Task: estimate the r²SCAN result for NbV2Ru3 (space group P4/mmm).
Answer: Im ε_inter at ħω = 0.5 eV 77, Im ε_inter at ħω = 0.75 eV 66, Im ε_inter at ħω = 1 eV 46, Im ε_inter at ħω = 1.25 eV 38, Im ε_inter at ħω = 1.5 eV 37 and Im ε_inter at ħω = 2 eV 45

Task: estimate the r²SCAN result for Au4GaSn (space group C2/m).
Answer: Im ε_inter at ħω = 3 eV 11 and Im ε_inter at ħω = 5 eV 4.8